Q: What does r2SCAN+rVV10 give for orthorhombic SnRhCuS4 (Imma)?
A: The shear modulus is 48 GPa and the Young's modulus is 125 GPa.

Task: estimate the r²SCAN result for tetragonal Ga2PdRhCa (I-4m2).
Answer: shear modulus 41.2 GPa, Young's modulus 108 GPa, Poisson ratio 0.31, density 7.05 g/cm³, hydrostatic bulk modulus 96.2 GPa and universal anisotropy index 0.34

Q: What does r²SCAN give for cubic MnLiGe (F-43m)?
A: The shear modulus is 28 GPa and the Young's modulus is 71 GPa.

Task: estimate the r²SCAN result for tetragonal NiTa4Ge (I422).
Answer: shear modulus 124 GPa, Young's modulus 314 GPa, Poisson ratio 0.27, density 14.7 g/cm³, hydrostatic bulk modulus 226 GPa and universal anisotropy index 0.06

Q: What does r²SCAN give for orthorhombic TlTi3N (Cmcm)?
A: The shear modulus is 75 GPa and the Young's modulus is 192 GPa.

Q: What does r²SCAN give for orthorhombic NiNbB2 (Pnma)?
A: The shear modulus is 188 GPa, the Young's modulus is 463 GPa, the Poisson ratio is 0.23, the density is 7.52 g/cm³, the hydrostatic bulk modulus is 286 GPa and the universal anisotropy index is 0.14.

Task: estimate the r2SCAN+rVV10 result for AlTe (P-3m1).
Answer: shear modulus 14.7 GPa, Young's modulus 36.7 GPa, Poisson ratio 0.25, density 4.08 g/cm³, hydrostatic bulk modulus 20.4 GPa and universal anisotropy index 3.2

Task: estimate the r²SCAN result for rhombohedral Co3Fe4 (R-3m).
Answer: shear modulus 107 GPa, Young's modulus 271 GPa, Poisson ratio 0.27, density 8.33 g/cm³, hydrostatic bulk modulus 196 GPa and universal anisotropy index 0.65

Task: estimate the r²SCAN result for Ba2Rh5B4 (Fmmm).
Answer: shear modulus 76.7 GPa, Young's modulus 196 GPa, Poisson ratio 0.28, density 8.35 g/cm³, hydrostatic bulk modulus 146 GPa and universal anisotropy index 0.29

Task: estimate the r²SCAN result for rhombohedral PtRhBa6 (R-3).
Answer: shear modulus 8.7 GPa, Young's modulus 21.5 GPa, Poisson ratio 0.24, density 4.82 g/cm³, hydrostatic bulk modulus 13.8 GPa and universal anisotropy index 0.40

Q: What does r²SCAN give for tetragonal TiHfAs (I4/mmm)?
A: The shear modulus is 77.4 GPa, the Young's modulus is 198 GPa, the Poisson ratio is 0.28, the density is 9.67 g/cm³, the hydrostatic bulk modulus is 152 GPa and the universal anisotropy index is 0.67.

Q: What does r²SCAN give for tetragonal IrCoLaSi2 (I-4m2)?
A: The shear modulus is 94.2 GPa, the Young's modulus is 230 GPa, the Poisson ratio is 0.22, the density is 8.76 g/cm³, the hydrostatic bulk modulus is 132 GPa and the universal anisotropy index is 0.60.